PET-MAD-S 1.6 (machine-learned potential) gives LiAlPCl (space group P63mc, No. 186) a unit cell volume of 184.3 Å³ and a number of formula units Z of 2.

r2SCAN+rVV10 gives RbLa2CuS6 (space group C2/m) a cell volume (Z = 4) of 1001 Å³.

HSE06+D3 predicts that CdMoTeO6 (space group P-421m) (remark: D3 may have made this false) has a volume of the unit cell (18 atoms) of 246.1 Å³.

PET-OMAD-S+D3(BJ) (machine-learned potential) predicts that Pb2CdI6 (space group P-31m) has a unit cell volume (9 atoms) of 326.3 Å³.

PBEsol gives AlBN2 (space group P3m1, No. 156) a conventional cell volume (Z = 1) of 32.87 Å³.

r2SCAN+rVV10 gives Li2Mn(OH)6 (space group P31c, No. 159) a unit cell volume (Z = 2) of 209.4 Å³.

PBEsol gives TiIrCoAl (space group F-43m, No. 216) a volume of the conventional unit cell (16 atoms) of 210.8 Å³.

r2SCAN predicts that CuNiF8 (space group C2/c, No. 15) has a unit cell volume of 448.0 Å³ and a number of formula units Z of 4.

r2SCAN+U gives Ba3MnO4 (space group P-421c) a volume of the unit cell of 315.2 Å³, a number of atoms in the cell of 16 and a volume per atom of 19.70 Å³.

PBEsol gives B2NP (space group R3m, No. 160) a cell volume V (hexagonal axes) of 104.5 Å³ and a number of atoms in the cell of 12.

PET-OMat-S (machine-learned potential) predicts that LiAuCuIn (space group F-43m) has a unit cell volume of 255.0 Å³ and a number of atoms in the cell of 16.

LDA gives Cd4SnSeTe4 (space group R3m) a unit cell volume (hexagonal axes, 30 atoms) of 789.6 Å³.

rev-vdW-DF2 gives CaBi2Te4 (space group R-3m, No. 166) a cell volume (hexagonal axes, 21 atoms) of 720.3 Å³ and a volume per atom of 34.30 Å³.

rev-vdW-DF2 predicts that Nb2SiSTe (space group P3m1) has a unit cell volume (Z = 1) of 103.8 Å³.

BEEF-vdW gives NbCu2 (space group I4/mmm, No. 139) a conventional cell volume of 85.79 Å³ and a number of formula units Z of 2.

r2SCAN gives MgFe2Pd8 (space group C2/m) a cell volume (Z = 2) of 323.0 Å³.

HSE06 predicts that SrLuSb (space group I4/mmm, No. 139) has a cell volume V of 387.5 Å³, a number of formula units Z of 4 and a volume per atom of 32.29 Å³.

EAM (force field) gives NiCo2CuAl4 (space group R-3m, No. 166) a conventional cell volume (hexagonal axes) of 318.2 Å³ and a number of atoms in the cell of 24.

LDA gives W2Nb (space group Cmcm, No. 63) a conventional cell volume (12 atoms) of 191.9 Å³ and a volume per atom of 15.99 Å³.

r2SCAN+rVV10 gives TiTaTe4 (space group P-3m1) a unit cell volume (Z = 1) of 164.0 Å³ and a volume per atom of 27.33 Å³.

r2SCAN predicts that SrCaSi (space group P-62m) has a cell volume V of 273.8 Å³ and a number of formula units Z of 3.

LDA predicts that HfZrSn2S8 (space group I-4m2, No. 119) has a unit cell volume of 546.7 Å³ and a number of formula units Z of 2.

BLYP predicts that γ(H)-Bi2MoO6 (remark: it relaxed far from the starting structure) has a cell volume V (144 atoms) of 2487 Å³ and a volume per atom of 17.27 Å³.

PBE+U gives EuCo2C2 (space group I4/mcm, No. 140) a unit-cell volume of 312.0 Å³, a number of formula units Z of 4 and a volume per atom of 15.60 Å³.